Q: What does r²SCAN give for Ag2CdGeS4 (I-42m)?
A: The hole mass (in the ab plane) is 1.1 m_e and the hole mass (along c) is 1.0 m_e.

Q: What does r2SCAN+U+rVV10 give for monoclinic MnIBr (P2₁/c)?
A: The hole mass (along c) is 1.2 m_e and the hole mass (along b) is 1.9 m_e.

Task: estimate the r²SCAN result for tetragonal Cs₂AgNpO₆ (I4/mmm).
Answer: hole mass (in the ab plane) 1.7 m_e and hole mass (along c) 26 m_e

Q: What does r2SCAN+U+rVV10 give for monoclinic Mg₂NiCl₆ (C2/m)?
A: The hole mass (along b) is 0.77 m_e and the hole mass (at 26° from [101]) is 36 m_e.

Q: What does r²SCAN give for monoclinic Na₃ScU₂N₆ (C2/m)?
A: The hole mass (along b) is 1.1 m_e, the hole mass (at 5° from a) is 1.3 m_e and the hole mass (at 5° from the normal to the ab plane) is 2.7 m_e.

Q: What does r2SCAN+rVV10 give for orthorhombic AgBiSBr₂ (Cmcm)?
A: The hole mass (along b) is 0.58 m_e, the hole mass (along c) is 0.65 m_e and the hole mass (along a) is 2.6 m_e.

Q: What does r2SCAN+rVV10 give for orthorhombic K₂CuGeBr₅ (Cmc2₁)?
A: The hole mass (along a) is 1.1 m_e and the hole mass (along c) is 3.9 m_e.

Q: What does r2SCAN+U+rVV10 give for monoclinic RbMnInCl₄ (P2₁/m)?
A: The hole mass (at 9° from a) is 1.0 m_e, the hole mass (at 9° from the normal to the ab plane) is 5.1 m_e and the hole mass (along b) is 6.1 m_e.

Q: What does r²SCAN give for monoclinic Sr₂GaGeN (P2₁/m)?
A: The hole mass (along b) is 0.082 m_e, the hole mass (at 5° from c) is 1.0 m_e and the hole mass (at 5° from the normal to the bc plane) is 2.6 m_e.

Task: estimate the r2SCAN+U result for tetragonal Mn₂ZrGe₄O₁₂ (P4/nbm).
Answer: hole mass (in the ab plane) 14 m_e and hole mass (along c) 11 m_e

Task: estimate the r2SCAN+rVV10 result for RbYBe2Br8 (R-3).
Answer: hole mass (in the ab plane) 3.2 m_e

Task: estimate the r2SCAN+rVV10 result for LiTlThS3 (Cmcm).
Answer: hole mass (along a) 0.54 m_e, hole mass (along b) 0.90 m_e and hole mass (along c) 0.97 m_e

Q: What does r²SCAN give for trigonal NaSrInF₆ (P-31c)?
A: The hole mass (along c) is 13 m_e.

Task: estimate the r²SCAN result for tetragonal Rb₃TiOF₅ (I4mm).
Answer: hole mass (in the ab plane) 19 m_e and hole mass (along c) 6.9 m_e

Task: estimate the r2SCAN+U result for tetragonal Ca₂FeAsO₆ (P4mm).
Answer: hole mass (in the ab plane) 0.97 m_e

Task: estimate the r²SCAN result for ZnSnAsP (I212121).
Answer: hole mass (along a) 0.37 m_e, hole mass (along b) 0.38 m_e and hole mass (along c) 0.41 m_e